{"compound": "thortveitite-type Lu2Si2O7", "system": "(111) facet, O-terminated, with LuO beneath, from the bulk band edges", "method": "r²SCAN", "surface electron affinity [eV]": 1.44}
{"compound": "triclinic C30H24Cl2CuN4O2", "space_group": "P-1, No. 2", "method": "HSE06", "calculated bandgap energy [eV]": 2.47}
{"compound": "orthorhombic Ca2Ni2GaC", "space_group": "Immm, No. 71", "method": "r²SCAN", "Vzz at the C nucleus [×10²¹ V/m²]": -3.69, "η of the EFG at C": 0.10}
{"compound": "tetragonal BaZn2AlGe", "space_group": "I4mm, No. 107", "method": "r²SCAN", "remark": "metallic, and in good metals electrons carry most of the heat", "κe at 300 K (Wiedemann–Franz, PBEsol) [W m⁻¹ K⁻¹]": 28, "B/G": 1.47, "longitudinal elastic wave velocity (vl) [km/s]": 4.39, "transverse elastic wave velocity vt [km/s]": 2.62, "mean sound velocity vm [km/s]": 2.90, "Debye temperature [K]": 309, "minimum lattice thermal conductivity κ_min [W m⁻¹ K⁻¹]": 0.68}
{"compound": "rhombohedral Sb8Se3", "space_group": "R-3m, No. 166", "system": "(0001) facet", "method": "r²SCAN", "surface energy σ [J m-2]": 0.08}
{"compound": "MnFeNiAl", "space_group": "F-43m", "method": "r²SCAN", "plasma frequency [eV]": 2.67, "√⟨v_F²⟩ [×10⁵ m/s]": 2.61, "ρ0λ product [×10⁻¹⁶ Ω m²]": 20.1, "spin polarization P of the electric current [%]": 30}
{"compound": "trigonal InGa3Te4", "space_group": "P3m1, No. 156", "method": "r2SCAN+rVV10", "calculated bandgap energy [eV]": 0.51}
{"compound": "Ti5Si3O", "space_group": "P63/mcm", "method": "r²SCAN", "E_f [eV per atom]": -1.31}
{"compound": "Na3NiCr2S6", "space_group": "C2/m", "method": "r²SCAN", "ΔE_hull [meV atom⁻¹]": 28, "crystal binding energy relative to isolated atoms [eV per atom]": 3.79, "crystal density [g/cm^3]": 3.35}
{"compound": "monoclinic HfTi4C5", "space_group": "C2/m, No. 12", "system": "(110) facet, 8.8 Å slab", "method": "rev-vdW-DF2", "E_vac − EF [eV]": 4.13}
{"compound": "monoclinic Au6AlGe2", "space_group": "C2/m, No. 12", "method": "r²SCAN", "C11 [GPa]": 113, "C12 [GPa]": 90.3, "C13 [GPa]": 84.2, "C22 [GPa]": 138, "C23 [GPa]": 83.4, "C33 [GPa]": 134}
{"compound": "CdZn5SSe5", "space_group": "Cm", "method": "Stillinger-Weber (force field)", "lowest ω_opt(Γ) (< 0 if imaginary) [cm-1]": 72.91}
{"compound": "cubic NbPtNi4", "space_group": "F-43m, No. 216", "method": "r²SCAN", "remark": "without LO-TO splitting", "maximum zone-center phonon frequency (no LO-TO splitting) [cm-1]": 420}
{"compound": "Mn6Co6Ga3Ge", "space_group": "R-3m", "method": "r²SCAN", "bulk modulus [GPa]": 146}
{"compound": "monoclinic SrFeGe2", "space_group": "P2_1/m, No. 11", "method": "r²SCAN", "Vzz at the Sr nucleus [×10²¹ V/m²]": 1.41, "η of the EFG at Sr": 0.83, "unsigned quadrupole coupling constant (QCC) of Sr [MHz]": 10.4, "position of the highest-frequency peak in the strontium NQR spectrum [MHz]": 1.63, "Vzz at the Fe nucleus [×10²¹ V/m²]": -5.45, "η of the EFG at Fe": 0.10}
{"compound": "trigonal Ni13ZnGe8", "space_group": "P3_121, No. 152", "method": "r²SCAN", "orbital-resolved DOS at EF for Ni 3d (eV⁻¹ per Ni atom)": 0.52, "orbital-resolved DOS at EF for Zn 3d (eV⁻¹ per Zn atom)": 0.010, "orbital-resolved DOS at EF for Ge 4s (eV⁻¹ per Ge atom)": 0.050, "orbital-resolved DOS at EF for Ge 4p (eV⁻¹ per Ge atom)": 0.27}
{"compound": "orthorhombic Ca2RuP4", "space_group": "Pbca, No. 61", "method": "r2SCAN with spin–orbit coupling", "hole-band spin splitting [meV]": 0.00, "valence-band spin-splitting constant [eV Å]": 0.00, "energy separation of the spin-split conduction bands [meV]": 0.00, "linear spin-splitting coefficient of the conduction band [eV Å]": 0.00}
{"compound": "rhombohedral SrZr4(AsO4)6", "space_group": "R-3, No. 148", "system": "(0001) facet, Zr-terminated, with 3 O and 3 O beneath", "method": "r²SCAN", "surface energy σ [J m-2]": 0.95}
{"compound": "trigonal Zr6CO2", "space_group": "P-31m, No. 162", "system": "(0001) facet", "method": "RPBE", "ΔE_H (RPBE) [eV]": -0.80}
{"compound": "Ta2CN", "space_group": "P3m1", "method": "r2SCAN+D3(BJ)", "E_f [eV per atom]": -0.48}
{"compound": "BeCd2Se3", "space_group": "Cc", "method": "r2SCAN+D4", "orientationally averaged effective hole mass (harmonic average) [m_0]": 0.416}
{"compound": "Cu16Fe8GeSi7Se32", "space_group": "C2", "method": "r²SCAN", "magnetic moment [μ_B/atom]": 0.00}
{"compound": "monoclinic KPb2Cl5", "space_group": "P2_1/c, No. 14", "method": "RPBE", "calculated bandgap energy [eV]": 3.63, "expt.": "band gap = 4.79 eV (monoclinic)"}
{"compound": "rhombohedral Ca3AgAl8", "space_group": "R3m, No. 160", "method": "r²SCAN", "imaginary part of the interband dielectric function at 3 eV": 12, "imaginary part of the interband dielectric function at 5 eV": 4.5}